Computed values

Q: What does r2SCAN+U give for PuBa2CsO5 in Immm?
A: The Pu 5f PDOS per atom integrated over occupied states is 4.7, the band center ε_5f − E_VBM of occupied Pu states is -1.39 eV, the O 2p PDOS per atom integrated over occupied states is 5.0 and the band center ε_2p − E_VBM of occupied O states is -1.77 eV.